First-principles data

formula; symmetry; functional; remark; magnetic moment per formula unit [μB]
KLiUF8; I-4; HSE06; -; 0.00
Br4GeRb2; I4/mmm; r2SCAN+rVV10; -; 0.00
AlAsO4; P2/c; r²SCAN; -; 0.00
BCo4Y; P6/mmm; revTPSS; -; 3.75
Ag3Mg3Sc4; P4mm; r²SCAN; -; 0.00
HfIn4TiZr4; P4/m; HISS; another spin order may be lower; 4.53
Tl2Mn(SO4)2·6H2O; P21/c; r2SCAN+U+rVV10; -; 5.00
Bi8I2Ni8S; Pmmn; r2SCAN+rVV10; -; 0.00